First-principles data

Na<sub>2</sub>CoAgH<sub>6</sub> (P-3m1, trigonal)
functional: DFT (r2SCAN)
electrons per atom (filled shells, Co 3d): 8.0
band centre from the valence band top (filled shells, Co 3d): -0.78 eV
electrons per atom (filled shells, Ag 4d): 9.8
band centre from the valence band top (filled shells, Ag 4d): -3.15 eV
electrons per atom (filled shells, H 1s): 1.3
band centre from the valence band top (filled shells, H 1s): -3.22 eV

cadmium hexafluorozirconate (P-31c, trigonal), -1.5% biaxial strain in the (0001) plane, other dimensions held
functional: DFT (PBEsol)
calculated band gap: 5.8 eV

Ba<sub>3</sub>Hf<sub>2</sub>VO<sub>9</sub> (C2/m, monoclinic), at 600 K
functional: r2SCAN+U
cubic forces at classical thermal displacements percent of harmonic: 20
four phonon percent of heat carrying phonons scattering: 11
tunnelling percent of conductivity: 24

MgPt<sub>6</sub>Bi (P4/mmm, tetragonal)
functional: DFT (r2SCAN)
formation energy: -0.4 eV/atom